First-principles data

Calculations on LaKTe2 (No. 166) with r²SCAN+rVV10 yield a volume of the conventional unit cell (hexagonal axes) of 460.6 Å³, a number of formula units Z of 3 and a volume per atom of 38.38 Å³. Calculations on TiLiO2 (No. 141) with r2SCAN yield a volume of the conventional unit cell (Z = 4) of 137.9 Å³.